Simulation summary

Crystal, Symmetry, Method, Mean electron mass [electron masses]
Cr2NaO8Tl3, "P-3m1, trigonal", r²SCAN, 2.00